When Ga5CuS8 (space group P-42m) (evaluated at temperature T = 600 K) is calculated with r2SCAN, the cubic anharmonic force as a percentage of the harmonic force at classical thermal displacements is 25, the four-phonon share of heat-carrying phonon scattering in per cent is 17 and the percentage contribution of tunneling to thermal conductivity is 5.
When ZnFe(O2)F5 (space group Imma) is calculated with r2SCAN+U, the principal EFG component Vzz at the O site is 15.1 ×10²¹ V/m², the EFG asymmetry parameter η at the O site is 0.09, the size of the O NMR quadrupolar coupling CQ is 9.37 MHz and the position of the highest-frequency peak in the oxygen NQR spectrum is 2.81 MHz.